DFT results

crystal & space group & case & functional & remark & result & measured \\
\hline
hexagonal SrTe & P6$_{3}$/mmc & under 1.5 GPa pressure & DFT-PBEsol & without LO-TO splitting & top zone-centre optical mode 171 cm^-1 & - \\
monoclinic TbInF$_{4}$ & Cm & - & DD-r²SCANH & 4f levels left out & bandgap difference (lowest direct − fundamental, DD-r2SCANH) 0.31 eV & - \\
HfMoSe2Te2 & P-6m2 & - & BEEF-vdW & - & calculated VBM–CBM gap 0.00 eV & - \\
orthorhombic YCrSe$_{3}$ & Pnma & - & DFT (r2SCAN) & - & electron DOS effective mass 1.7 m0; conduction-band effective DOS at 300 K 5.3e+19 cm^-3; energy offset of the next same-spin conduction band 0.22 eV; hole eff. mass 0.50 m0; density of states effective mass of holes 0.63 m0; effective density of states in the valence band at 300 K 1.3e+19 cm^-3 & - \\
rhombohedral ordered Hg$_{0.75}$Cd$_{0.25}$Se$_{0.5}$Te$_{0.5}$ & R3m & - & DFT-PBEsol & without LO-TO splitting & top zone-centre optical mode 166 cm^-1 & - \\
rhombohedral Rb$_{3}$Ag$_{4}$Br$_{9}$ & R$\bar{3}$m & - & r²SCAN+rVV10 & - & reflectance at 450 nm 6 %; reflectance at 550 nm 3 %; reflectance at 633 nm 2 %; reflectance at 650 nm 2 % & - \\
orthorhombic ScHfZrAl & Pmmm & - & DFT (r2SCAN) & metallic, and in good metals electrons carry most of the heat & Pugh's ratio B/G 1.74; v$_{l}$ 4.88 km/s; S-wave velocity V$_{S}$ 2.78 km/s; average elastic wave velocity v$_{m}$ 3.09 km/s; Debye temperature 335 K; lower limit of lattice thermal conductivity 0.77 W/(m K) & - \\
rhombohedral Ga$_{2}$Al$_{2}$N$_{3}$Sb & R3m & - & MS-B86bl & - & electronic density of states near the Fermi level (within about 0.2 eV) 0.093 states/eV per atom & - \\
tetragonal AgHg$_{2}$GaS$_{4}$ & I$\bar{4}$2m & $\mathrm{La_{Hg}}$ center & r²SCAN with HSE06 band edges & - & (1+/0) donor level above the valence band 1.18 eV; (1+/0) donor level below the conduction band 0.01 eV & - \\
orthorhombic InPd$_{4}$Sb$_{3}$ & Imm2 & (010) facet, 16.8 Å thick film & r²SCAN+SOC & - & electron work function 4.88 eV & - \\
orthorhombic YWB$_{4}$ & Pbam & - & DFT (r2SCAN) & - & highest longitudinal-optic (LO) polar mode frequency 837 cm^-1 & - \\
monoclinic Tl$_{2}$Cd$_{3}$F$_{8}$ & C2/m & - & DFT (r2SCAN) & - & calculated direct band gap with SOC 3.56 eV & - \\
tetragonal ordered ZnSe$_{0.125}$Te$_{0.875}$ & P$\bar{4}$m2 & - & Stillinger-Weber (force field) & - & VRH shear modulus G 22.75 GPa; E$_{Hill}$ 60.32 GPa; elastic stiffness coefficient c$_{11}$ 94.05 GPa; elastic stiffness coefficient c$_{12}$ 37.17 GPa; elastic stiffness coefficient c$_{13}$ 44.38 GPa; elastic stiffness coefficient c$_{33}$ 79.52 GPa & - \\
Nb$_{2}$AlC MAX phase & P6$_{3}$/mmc & - & DFT (r2SCAN) & - & bulk elastic modulus 185 GPa & bulk modulus 208 GPa (anvil cell compression) \\
antifluorite Mg$_{2}$C & - & $\mathrm{Zn_{Mg}}$ center, growth conditions giving the lowest defect formation energy & r²SCAN with HSE06 band edges & - & formation energy with the Fermi level at midgap 0.79 eV & - \\
TmMnO3 & Pnma & (001) surface, 5.2 Å film & DFT-PBEsol & - & surface energy γ 1.30 J m⁻² & - \\
trigonal Co$_{2}$Ga$_{3}$ & P$\bar{3}$m1 & (0001) facet, top layer Ga, then Co & DFT (r2SCAN) & - & tensile surface stress τ averaged over in-plane directions 1.5 N/m & - \\
rhombohedral Sc$_{2}$Ru$_{3}$Zn & R$\bar{3}$m & - & r²SCAN with spin–orbit coupling & - & orbital contribution to the Sc magnetic moment with spins oriented along the c axis -0.001 Bohr magnetons; Sc orbital magnetic moment (spin quantization axis along a) -0.005 Bohr magnetons & - \\
rhombohedral ordered Sc$_{0.5}$In$_{0.25}$Ga$_{0.25}$N & R3m & $\mathrm{Hg_{In}}$ center, 1 in every 4 substituted & DFT (r2SCAN) & - & cell spin magnetic moment 1 Bohr magnetons; maximum local spin moment 0.166 Bohr magnetons & - \\
TeSe2 & P21 & - & r²SCAN+rVV10 & - & conduction-band effective mass 0.49 m0 & - \\
monoclinic Ba$_{3}$BiPu$_{2}$O$_{9}$ & Cm & - & r²SCAN+U & - & hull distance 19 meV per atom; theoretical density 8.11 g/cm^3 & - \\
monoclinic CeMnO(AsO$_{4}$) & C2/c & - & r²SCAN+U & - & nearest-neighbour bond length d(As–O) 1.68 Å; nearest-neighbour bond length d(Mn–O) 1.90 Å; nearest-neighbour bond length d(Ce–O) 2.25 Å & - \\
orthorhombic Hf$_{2}$V$_{2}$C$_{3}$N & Pmmm & - & DFT-PBEsol & - & mean atomic volume 10.6 Å3/atom & - \\
Zr3AgGa3 & C2/m & - & DFT (r2SCAN) & - & shear modulus 67.5 GPa; Young modulus 171 GPa; Poisson's ratio 0.27; theoretical density 7.41 g/cm^3; bulk modulus (K) 123 GPa; elastic anisotropy (universal index) 0.35 & - \\